First-principles data

Crystal, Space group, Theory, Unit-cell volume [Å³], Number of atoms in the cell
PtGaGe, F-43m, r2SCAN meta-GGA, 212.5, 12